DFT results

| crystal | symmetry | method | result |
|---|---|---|---|
| Hf2Ti2As | P-3m1 | DFT-r2SCAN | cell volume (5 atoms) 99.07 Å³ |
| NbN | I41md | DFT-r2SCAN | unit-cell volume 86.96 Å³; number of atoms in the cell 8 |
| Ga2AlN3 | P3m1 | DFT-PBEsol | cell volume V (6 atoms) 66.41 Å³; volume per atom 11.07 Å³ |
| RuPtAgAl | F-43m | rVV10 | conventional cell volume 249.0 Å³; number of atoms in the cell 16 |
| AgAu3Br3I | Cm | DFT-r2SCAN | unit cell volume 532.6 Å³; number of formula units Z 2; volume per atom 33.29 Å³ |
| BaSr5Mg2Ag4 | I4/mmm | HISS | unit cell volume 819.9 Å³; number of atoms in the cell 24; volume per atom 34.16 Å³ |
| Sr2Ca3O5 | P2_1/m | DFT-r2SCAN | cell volume (20 atoms) 302.4 Å³; volume per atom 15.12 Å³ |
| HfRh | Pm-3m | r2SCANh | unit cell volume (Z = 1) 34.38 Å³ |
| Mg2SbCl | P3m1 | DFT-PBEsol | volume of the conventional unit cell (Z = 1) 107.7 Å³ |
| Sr5Mg4Zn | P4/mmm | DFT-PBEsol | conventional cell volume (10 atoms) 337.6 Å³ |
| TiAu2Zn | Fm-3m | DFT-PBE | volume of the unit cell (Z = 4) 266.2 Å³; volume per atom 16.64 Å³ |
| Ti15Ga2Sn3 | Cm | DFT-PBE | cell volume V (40 atoms) 695.6 Å³ |
| Ga2AlP3 | I-4m2 | PET-OMAD-S+D3(BJ) (machine-learned potential) | unit cell volume (12 atoms) 236.3 Å³ |
| Nb2Mo4IrAl | Pm | DFT-r2SCAN | unit-cell volume 126.9 Å³; number of formula units Z 1 |
| MgHfRh2Ga2 | P-3m1 | DFT-r2SCAN | conventional cell volume 96.18 Å³; number of atoms in the cell 6 |
| MgIn2Si2 | P4mm | PET-OMat-S (machine-learned potential) | volume of the conventional unit cell (5 atoms) 129.7 Å³ |